Computed values

Crystal  Space group  Theory  SOC-corrected r2SCAN band gap [eV]
C12H19NO7  P2_1, No. 4  r2SCAN with spin–orbit coupling  4.84